Computed values

compound  symmetry  theory  result
monoclinic silver mercury iridium fluoride Ag<sub>2</sub>HgIrF<sub>8</sub>  P2/m  r2SCAN  Neel temperature 17 K; mean field temperature 26 K; Curie Weiss temperature -26 K; magnon bandwidth 14 meV; fastest magnon speed 11 km/s; slowest magnon speed 4.1 km/s
Tl2Ru2O7  Fd-3m  r2SCAN  Neel temperature 72 K; mean field temperature 147 K; Curie Weiss temperature -144 K; magnon bandwidth 65 meV
triclinic MgMnV(PO<sub>4</sub>)<sub>2</sub>F<sub>2</sub>  P1  r2SCAN+U  Neel temperature 31 K; mean field temperature 55 K; Curie Weiss temperature 3.7 K; magnon bandwidth 33 meV; fastest magnon speed 2.7 km/s; slowest magnon speed 0.76 km/s
trigonal LaFeTeO<sub>6</sub>  P-31c  r2SCAN+U  Neel temperature 2.4 K; mean field temperature 5.9 K; Curie Weiss temperature -14 K